{"formula": "Cd₂HgSe₃", "sg": "Cc", "case": "Hᵢ defect, at the chemical potential limit most favorable to the defect", "xc": "r²SCAN+rVV10 with HSE06 band edges", "formation energy with the Fermi level at midgap [eV]": 1.23}
{"formula": "Ga₂Zn₃CdAg₂S₈", "sg": "P1", "case": "N_{S} defect, Wyckoff position 1a at (0.85, 0.82, 0.74), chemical potentials most favourable to the defect", "xc": "r²SCAN with HSE06 band edges", "formation energy with the Fermi level at midgap [eV]": 2.74}
{"formula": "MoW₂Se₂S₄", "sg": "P6̄m2", "case": "F_{Se} defect, at the chemical potential limit most favorable to the defect", "xc": "r²SCAN+rVV10 with HSE06 band edges", "remark": "further charges may be stable", "formation energy with the Fermi level at midgap [eV]": 1.02}
{"formula": "Ga₂BiS₄", "sg": "P4/nnc", "case": "Br_{S} defect, at the chemical potential limit most favorable to the defect", "xc": "r²SCAN with HSE06 band edges", "remark": "further charges may be stable", "formation energy with the Fermi level at midgap [eV]": 0.60}
{"formula": "mullite-type Al₄Bi₂O₉", "case": "v_{Bi} defect, at the chemical potential limit most favorable to the defect", "xc": "r²SCAN with HSE06 band edges", "formation energy with the Fermi level at midgap [eV]": 3.26}
{"formula": "B-Nb₂O₅", "sg": "C2/c", "case": "Hᵢ defect, at the chemical potential limit most favorable to the defect", "xc": "r²SCAN with HSE06 band edges", "remark": "further charges may be stable", "formation energy with the Fermi level at midgap [eV]": -0.49}
{"formula": "orthorhombic ZnSiN₂", "sg": "Pna2₁", "case": "Al_{Si} defect, at the chemical potential limit most favorable to the defect", "xc": "r²SCAN with HSE06 band edges", "remark": "further charges may be stable", "formation energy with the Fermi level at midgap [eV]": 0.99}
{"formula": "ScSbSe3", "sg": "P21/m", "case": "Te on Sb's site, in the growth that favours it most", "xc": "r²SCAN+rVV10 with HSE06 band edges", "formation energy with the Fermi level at midgap [eV]": 0.39}